First-principles data

Task: estimate the HSE06+SOC result for C1 Mg2 (space group Fm-3m).
Answer: undoped conductivity over relaxation time (900 K) 0.0045 ×10¹⁸ per Ω m s

Task: estimate the r2SCAN+SOC result for Cu2HgSnTeS3 (space group Cm) (remark: The undoped crystal's own electrons and holes change the coefficient by 10 μV/K or more up to 10¹⁹ per cm³ at 300 K, up to 10²⁰ at 600 K and up to 10²⁰ at 900 K, and the second set's often at heavier doping and lower temperature too. Those values, of which some even have their sign reversed, hang on the gap, and on giving electrons and holes the same relaxation time. r2SCAN usually makes a gap too narrow. HSE06 gives these bands a gap of 0.51 eV).
Answer: undoped conductivity over relaxation time (third, 300 K) 0.47 ×10¹⁸ per Ω m s, undoped conductivity over relaxation time (third, 600 K) 1.7 ×10¹⁸ per Ω m s and undoped conductivity over relaxation time (third, 900 K) 3.7 ×10¹⁸ per Ω m s

Q: What does r2SCAN+SOC give for K1 Te2 Y1 (space group R-3m)?
A: The undoped conductivity over relaxation time (a, 900 K) is 0.0027 ×10¹⁸ per Ω m s and the undoped conductivity over relaxation time (c, 900 K) is 0.00077 ×10¹⁸ per Ω m s.

Q: What does r2SCAN+SOC give for Ag3 S8 Sc3 Ti1 (space group R-3m) (remark: The undoped crystal's own electrons and holes change the coefficient by 10 μV/K or more up to 10¹⁹ per cm³ at 900 K, and the second set's often at heavier doping and lower temperature too. Those values hang on the gap, and on giving electrons and holes the same relaxation time. r2SCAN usually makes a gap too narrow. HSE06 gives these bands a gap of 1.61 eV)?
A: The undoped conductivity over relaxation time (a, 600 K) is 0.0038 ×10¹⁸ per Ω m s, the undoped conductivity over relaxation time (a, 900 K) is 0.12 ×10¹⁸ per Ω m s, the undoped conductivity over relaxation time (c, 600 K) is 0.0033 ×10¹⁸ per Ω m s and the undoped conductivity over relaxation time (c, 900 K) is 0.11 ×10¹⁸ per Ω m s.

Task: estimate the r2SCAN+SOC result for chalcopyrite BeSiAs2 (space group I-42d).
Answer: undoped conductivity over relaxation time (a, 600 K) 5e-05 ×10¹⁸ per Ω m s, undoped conductivity over relaxation time (a, 900 K) 0.0056 ×10¹⁸ per Ω m s, undoped conductivity over relaxation time (c, 600 K) 5.4e-05 ×10¹⁸ per Ω m s and undoped conductivity over relaxation time (c, 900 K) 0.0056 ×10¹⁸ per Ω m s

Task: estimate the r2SCAN+SOC result for DyIr3B2 (space group P6/mmm) (remark: The undoped crystal's own electrons and holes change the coefficient by 10 μV/K or more up to 10²¹ per cm³ at 300 K, up to 10²¹ at 600 K and up to 10²¹ at 900 K, and the second set's often at heavier doping and lower temperature too. Those values, of which some even have their sign reversed, hang on the overlap, and on giving electrons and holes the same relaxation time. r2SCAN can close a real gap. In the DFT code and without spin-orbit coupling, HSE06 gives these bands no gap).
Answer: undoped conductivity over relaxation time (300 K) 350 ×10¹⁸ per Ω m s, undoped conductivity over relaxation time (600 K) 360 ×10¹⁸ per Ω m s and undoped conductivity over relaxation time (900 K) 360 ×10¹⁸ per Ω m s

Q: What does r2SCAN+SOC give for Al2 Au1 Cu1 Te4 (space group I-4)?
A: The undoped conductivity over relaxation time (600 K) is 3.8e-05 ×10¹⁸ per Ω m s and the undoped conductivity over relaxation time (900 K) is 0.0033 ×10¹⁸ per Ω m s.

Task: estimate the HSE06+SOC result for orthorhombic WP2.
Answer: undoped conductivity over relaxation time (a, 300 K) 100 ×10¹⁸ per Ω m s, undoped conductivity over relaxation time (a, 600 K) 100 ×10¹⁸ per Ω m s, undoped conductivity over relaxation time (a, 900 K) 110 ×10¹⁸ per Ω m s, undoped conductivity over relaxation time (b, 300 K) 66 ×10¹⁸ per Ω m s, undoped conductivity over relaxation time (b, 600 K) 66 ×10¹⁸ per Ω m s and undoped conductivity over relaxation time (b, 900 K) 69 ×10¹⁸ per Ω m s

Task: estimate the r2SCAN+SOC result for Bi1 I3 (space group P-31m) (remark: The undoped crystal's own electrons and holes change the coefficient by 10 μV/K or more up to 10¹⁸ per cm³ at 900 K, and the second set's often at heavier doping and lower temperature too. Those values hang on the gap, and on giving electrons and holes the same relaxation time. r2SCAN usually makes a gap too narrow. HSE06 gives these bands a gap of 1.53 eV).
Answer: undoped conductivity over relaxation time (a, 900 K) 0.0034 ×10¹⁸ per Ω m s and undoped conductivity over relaxation time (c, 900 K) 0.0019 ×10¹⁸ per Ω m s

Q: What does r2SCAN+SOC give for Ba2PtO3 (space group Immm) (remark: The undoped crystal's own electrons and holes change the coefficient by 10 μV/K or more up to 10¹⁸ per cm³ at 300 K, up to 10²⁰ at 600 K and up to 10²⁰ at 900 K, and the second set's often at heavier doping and lower temperature too. Those values, of which some even have their sign reversed, hang on the gap, and on giving electrons and holes the same relaxation time. r2SCAN usually makes a gap too narrow. HSE06 gives these bands a gap of 1.71 eV)?
A: The undoped conductivity over relaxation time (a, 300 K) is 0.00054 ×10¹⁸ per Ω m s, the undoped conductivity over relaxation time (a, 600 K) is 0.056 ×10¹⁸ per Ω m s, the undoped conductivity over relaxation time (a, 900 K) is 0.27 ×10¹⁸ per Ω m s, the undoped conductivity over relaxation time (b, 300 K) is 0.011 ×10¹⁸ per Ω m s, the undoped conductivity over relaxation time (b, 600 K) is 1.4 ×10¹⁸ per Ω m s and the undoped conductivity over relaxation time (b, 900 K) is 8.7 ×10¹⁸ per Ω m s.

Q: What does HSE06+SOC give for Zr6O11 (space group Pmm2)?
A: The undoped conductivity over relaxation time (600 K) is 9.6e-05 ×10¹⁸ per Ω m s and the undoped conductivity over relaxation time (900 K) is 0.0059 ×10¹⁸ per Ω m s.

Task: estimate the r2SCAN+SOC result for Cu2MgSnS4 (space group I-42m) (remark: The undoped crystal's own electrons and holes change the coefficient by 10 μV/K or more up to 10¹⁸ per cm³ at 600 K and up to 10¹⁹ at 900 K, and the second set's often at heavier doping and lower temperature too. Those values, of which some even have their sign reversed, hang on the gap, and on giving electrons and holes the same relaxation time. r2SCAN usually makes a gap too narrow. HSE06 gives these bands a gap of 1.47 eV).
Answer: undoped conductivity over relaxation time (300 K) 1.4e-05 ×10¹⁸ per Ω m s, undoped conductivity over relaxation time (600 K) 0.015 ×10¹⁸ per Ω m s and undoped conductivity over relaxation time (900 K) 0.20 ×10¹⁸ per Ω m s